Q: What does SevenNet-0 (machine-learned potential) give for ErAgOS (space group I-4m2)?
A: The cell volume (Z = 4) is 284.8 Å³.

Task: estimate the r2SCAN+rVV10 result for Ba3UZrS6 (space group R-3c).
Answer: cell volume V (hexagonal axes, 66 atoms) 1763 Å³